{"compound": "quartz (silica)", "space_group": "P3221", "system": "Si vacancy", "method": "HSE06 hybrid DFT", "remark": "the host may rearrange around v_Si(-2)", "magnetic moment (q = -2) [μ_B]": 0}
{"compound": "m-zirconia", "system": "substitutional Al on the Zr site next to substitutional Cl on the O site", "method": "HSE06 hybrid DFT", "remark": "the host may rearrange around Al_Zr–Cl_O(+4)", "magnetic moment (q = +4) [μ_B]": 0}
{"compound": "wurtzite AlN", "space_group": "P63mc", "system": "Li on Al's site next to Zn on Al's site", "method": "HSE06 hybrid DFT", "remark": "another spin is within 0.1 eV", "magnetic moment (q = +1) [μ_B]": 2, "magnetic moment (q = 0) [μ_B]": 3}